[DFT-r2SCAN] RhGeTe in Pbca: unit-cell volume = 476.6 Å³, number of formula units Z = 8
[DFT-r2SCAN] SrB2S4 in Cccm: unit cell volume = 549.1 Å³, number of atoms in the cell = 28